DFT results

Q: What does r²SCAN give for C1 Hf2 N4 [P-3m1]?
A: The Hf 5d electron count per atom (filled states) is 2.0, the mean energy of the filled hafnium 5d states measured from the valence band edge is -3.37 eV, the C 2p electron count per atom (filled states) is 1.9, the mean energy of the filled carbon 2p states measured from the valence band edge is -5.61 eV, the N 2p electron count per atom (filled states) is 4.1 and the mean energy of the filled nitrogen 2p states measured from the valence band edge is -3.22 eV.

Task: estimate the r²SCAN with HSE06 band edges result for a silver antisite on the tellurium site in silver tellurite (Ag2TeO3) [P2_1/c].
Answer: ε(-3/-2) − Ev 1.81 eV and Ec − ε(-3/-2) 1.31 eV

Q: What does r²SCAN+rVV10 give for Ag1 Cu2 Sn1 Te4 [I-42m]?
A: The unscreened plasma frequency is 2.96 eV, the RMS Fermi velocity is 4.67 ×10⁵ m/s, the bulk resistivity × electron mean free path is 27.5 ×10⁻¹⁶ Ω m², the ωp,min is 2.93 eV, the max. plasma freq. is 3.01 eV and the ρλ product along the best axis is 26.5 ×10⁻¹⁶ Ω m².

Q: What does r²SCAN give for In1 Np3 O12 Rb2 [C2/m]?
A: The formation energy is -2.63 eV/atom.

Task: estimate the r²SCAN result for a neutral vacant silver site in orthorhombic AIS (in the silver-rich limit).
Answer: formation energy without structural relaxation 1.38 eV

Task: estimate the r²SCAN+rVV10 result for amorphous Sb54Te46 (remark: a learned potential made the glass).
Answer: harmonic vibrational heat capacity per unit mass at 100 K 0.170 kJ/(kg K), harmonic vibrational heat capacity per unit mass at 150 K 0.185 kJ/(kg K), harmonic vibrational heat capacity per unit mass at 200 K 0.192 kJ/(kg K), harmonic vibrational heat capacity per unit mass at 250 K 0.195 kJ/(kg K), harmonic vibrational heat capacity per unit mass at room temperature 0.196 kJ/(kg K) and harmonic vibrational heat capacity per unit mass at 400 K 0.198 kJ/(kg K)

Q: What does r²SCAN+rVV10 give for La1 P1 S4 [I4_1/acd]?
A: The average on-site harmonic force constant for lanthanum is 116 N/m, the average on-site harmonic force constant for phosphorus is 387 N/m and the average on-site harmonic force constant for sulfur is 150 N/m.

Task: estimate the r²SCAN result for Ce6Mg23C [Fm-3m].
Answer: N(EF) 0.62 per eV per atom

Q: What does r²SCAN and HSE06 give for TlV5S8 [Cm]?
A: The highest polar longitudinal optical phonon frequency is 412 1/cm.

Task: estimate the r²SCAN+U result for Ba1 Fe2 O14 P4 [P-1].
Answer: F_vib(50 K) 92 meV/atom, F_vib(100 K) 91 meV/atom, F_vib(200 K) 83 meV/atom, F_vib(298 K) 70 meV/atom, F_vib(600 K) -4 meV/atom and F_vib(1000 K) -152 meV/atom

Q: What does r²SCAN give for Ba1 Ga2 Pt2 [P4/nmm]?
A: The DOS at EF with SOC is 0.49 per eV per atom.

Task: estimate the r²SCAN result for sulvanite-type copper vanadium selenide.
Answer: formation energy -0.58 eV/atom